Computed values

HfS<sub>2</sub>/TiNBr van der Waals heterostructure
functional: r2SCAN+rVV10 with HSE06 band edges
conduction band offset (HfS<sub>2</sub> relative to TiNBr): 0.466 eV

orthorhombic CoNbB<sub>2</sub> (space group Pnma)
functional: DFT-PBEsol
magnetic moment: 0.00 μB/atom

tetragonal GaNi<sub>12</sub>As<sub>3</sub> (space group P4/mmm)
functional: DFT (r2SCAN)
Ni-3d N(E<sub>F</sub>) per eV per Ni atom: 0.66
Ga-4s N(E<sub>F</sub>) per eV per Ga atom: 0.015
Ga-4p N(E<sub>F</sub>) per eV per Ga atom: 0.11
As-4s N(E<sub>F</sub>) per eV per As atom: 0.033
As-4p N(E<sub>F</sub>) per eV per As atom: 0.42

tetragonal SnRhBa (space group P4/nmm)
functional: DFT (r2SCAN)
real permittivity ε′ at 633 nm: -3.5
dielectric loss factor ε″ at 633 nm wavelength: 12

rhombohedral AlTa<sub>2</sub>C (space group R3m)
functional: DFT (r2SCAN)
V<sub>zz</sub> at the Al nucleus: -4.00 ×10²¹ V/m²
EFG asymmetry (Al): 0.00
size of the Al NMR quadrupolar coupling C<sub>Q</sub>: 14.2 MHz
highest zero-field quadrupole resonance frequency of the Al nuclei: 4.26 MHz
V<sub>zz</sub> at the C nucleus: 0.25 ×10²¹ V/m²
EFG asymmetry (C): 0.00

tetragonal Ir<sub>4</sub>TaSc<sub>3</sub> (space group I4/mmm), iridium-193 Mössbauer spectra
functional: DFT (r2SCAN)
δ(Ir) relative to metallic Ir: 1.26 mm/s

Pt6SbAsTe2 (space group R3m)
functional: DFT (r2SCAN)
calculated band-gap energy: 0.00 eV

orthorhombic ZnLuRbTe<sub>2</sub>S (space group Cmcm)
functional: r2SCAN+rVV10
size of the Lu NMR quadrupolar coupling C<sub>Q</sub>: 516 MHz
highest zero-field quadrupole resonance frequency of the Lu nuclei: 103 MHz
V<sub>zz</sub> at the Zn nucleus: -2.50 ×10²¹ V/m²
EFG asymmetry (Zn): 0.57
size of the Zn NMR quadrupolar coupling C<sub>Q</sub>: 7.39 MHz
highest zero-field quadrupole resonance frequency of the Zn nuclei: 2.10 MHz

ZrSi2O6 (space group C2/c), at 300 K
functional: DFT (r2SCAN)
cubic-to-harmonic force ratio in percent at classical thermal displacements: 12
percentage contribution of four-phonon processes to the scattering of heat-carrying phonons: 13
coherence contribution to lattice thermal conductivity in percent: 4

CuNi3Se8 (space group C2/m)
functional: DFT (r2SCAN)
magnetic moment: 0.00 μB/atom

triclinic V<sub>6</sub>O<sub>7</sub>F<sub>5</sub> (space group P1)
functional: r2SCAN+U
effective hole mass 4° away from the [1−10] direction: 1.7 m_e
effective hole mass 13° away from the [110] direction: 6.9 m_e
m<sub>h</sub>* (3° from c*): 21 m_e

tetragonal Al<sub>2</sub>CS (space group I-42d)
functional: DFT-PBEsol
formation enthalpy: -0.57 eV per atom

cubic InAgCa<sub>2</sub> (space group Fm-3m)
functional: hybrid DFT (HSE06)
calculated band-gap energy: 0.00 eV

rhombohedral B4C (space group R-3m)
functional: PBE0
calculated minimum direct energy gap: 3.27 eV
experiment: band gap = 2.1 eV (rhombohedral, 298 K, listed as direct)

orthorhombic TiPbO<sub>3</sub> (space group Imma)
functional: DFT (r2SCAN)
valence-band separation E<sub>v1</sub> − E<sub>v2</sub>: 0.44 eV

Zr3Ni4Ge2Si2 (space group C2/m), neutral Ni-on-Ge antisite, 33-atom cell
functional: hybrid DFT (HSE06)
N(E) within ~0.4 eV of E<sub>F</sub>: 0.349 states/eV per atom

Cs3ThPu2Te6 (space group C2/m)
functional: r2SCAN+rVV10
volume: 41.4 Å3/atom

BaAg (space group Cmcm)
functional: DFT (r2SCAN)
real permittivity ε′ at 633 nm: -4.8
dielectric loss factor ε″ at 633 nm wavelength: 8.5

rhombohedral In<sub>2</sub>ScSe<sub>4</sub> (space group R-3m)
functional: vdW-DF-cx
calculated density: 5.17 g/cm^3
energy above the convex hull of competing phases: 104 meV atom⁻¹
density of states at the Fermi level: 0.54 per eV per atom

monoclinic LiAsO<sub>3</sub> (space group C2/c)
functional: r2SCAN+rVV10
magnetic moment: 0.00 μB/atom

monoclinic AuAg<sub>2</sub>Pt (space group C2/m)
functional: DFT (r2SCAN)
unscreened Drude ħω_p: 6.91 eV
lowest bare plasma energy over all polarisations: 6.61 eV
plasmonic quality factor −ε<sub>1</sub>/ε<sub>2</sub> at 633 nm: 0.53
opaque-surface solar absorptance α<sub>sol</sub>: 33 %
T<sub>vis</sub> of a 10 nm film: 32 %
hyperbolic bandwidth: 0.00 eV

rhombohedral GaPd<sub>3</sub>Ca<sub>2</sub> (space group R-3m)
functional: DFT (r2SCAN)
remark: metallic, and in good metals electrons carry most of the heat
κ<sub>el</sub> at room temperature from the Wiedemann–Franz relation: 48 W/(m K)
bulk/shear modulus ratio: 2.58
longitudinal speed of sound: 4.57 km/s
transverse elastic wave velocity v<sub>t</sub>: 2.31 km/s
Debye sound velocity v<sub>D</sub>: 2.59 km/s
Debye temperature θ<sub>D</sub>: 290 K
minimum lattice thermal conductivity: 0.72 W/(m K)

tetragonal ZnAgY<sub>4</sub> (space group P4/mmm)
functional: DFT (r2SCAN)
single-crystal elastic constant C11: 99.2 GPa
single-crystal elastic constant C12: 28.6 GPa
single-crystal elastic constant C13: 38.0 GPa
single-crystal elastic constant C33: 82.4 GPa
single-crystal elastic constant C44: 40.5 GPa
single-crystal elastic constant C66: 30.2 GPa

tetragonal MoNb<sub>2</sub>Ge<sub>2</sub> (space group P4/mbm)
functional: PBEsol with the coupling to phonons
γ: 12.24 mJ/(mol K²)

TaTiW2Mo2 (space group I4/mmm)
functional: DFT (r2SCAN)
cell length a: 4.490 Å
unit-cell edge length c: 19.06 Å
calculated density: 13.63 g/cm^3
average nearest-neighbor distance: 2.733 Å

tetragonal RhZrHf<sub>4</sub> (space group P4/mmm)
functional: DFT (r2SCAN)
volume: 20.6 Å3/atom

cubic V<sub>8</sub>C<sub>7</sub> (space group P4<sub>3</sub>32), dilute Ba atom occupying a vanadium lattice site (Ba<sub>V</sub>)
functional: DFT (r2SCAN)
solution enthalpy at the solid solubility limit: 9.08 eV
solute-induced volume change: 14.9 Å³ per solute atom

PdAsSe4 (space group P2/m)
functional: r2SCAN+rVV10
V<sub>zz</sub> at the As nucleus: 3.32 ×10²¹ V/m²
EFG asymmetry (As): 0.88
size of the As NMR quadrupolar coupling C<sub>Q</sub>: 25.0 MHz
highest zero-field quadrupole resonance frequency of the As nuclei: 14.0 MHz

monoclinic ordered K<sub>1.5</sub>Na<sub>0.5</sub>ThO<sub>3</sub> (space group C2/c), N atom occupying an O lattice site (NO), Wyckoff site 8f, x = 0.15, y = 0.27, z = 0.65
functional: r2SCAN with HSE06 band edges
E<sub>ZPL</sub> (electron capture, initial charge 0): 2.71 eV
structural relaxation energy after a defect of charge 0 captures an electron: 0.90 eV
average vibrational quantum for electron capture by a centre of charge 0: 50 meV
lower bound on the Huang–Rhys factor S for electron capture in charge state 0: 18.1
classical CC-diagram barrier to nonradiative electron trapping by a defect of charge 0: 0.91 eV
PL band maximum ħω_max for radiative capture of a CBM electron in charge state 0: 1.81 eV

tetragonal ordered Ba<sub>0.5</sub>Sr<sub>0.5</sub>AgTeF (space group P4mm), missing Te atom (VTe), position 1a, x/a = 0, y/b = 0, z/c = 0.81
functional: r2SCAN with HSE06 band edges
remark: further charges may be stable
E<sub>ZPL</sub> (electron capture, initial charge +2): 1.68 eV
structural relaxation energy after a defect of charge +2 captures an electron: 1.07 eV
average vibrational quantum for electron capture by a centre of charge +2: 6 meV
lower bound on the Huang–Rhys factor S for electron capture in charge state +2: 170.4
classical CC-diagram barrier to nonradiative electron trapping by a defect of charge +2: 0.09 eV
PL band maximum ħω_max for radiative capture of a CBM electron in charge state +2: 0.62 eV

monoclinic C<sub>4</sub>H<sub>3</sub>N<sub>3</sub>O<sub>4</sub> (space group P2<sub>1</sub>/c)
functional: r2SCAN+rVV10
nitrogen 2p occupation number per atom: 3.1
nitrogen 2p band centre (filled states only, valence band top at zero): -6.27 eV

triclinic V<sub>3</sub>O<sub>7</sub> (space group P1)
functional: r2SCAN+U+rVV10
energy above hull (E<sub>hull</sub>): 125 meV atom⁻¹
calculated density: 3.14 g/cm^3
experiment: V3O7 (C2/c): density = 3.58 g/cm³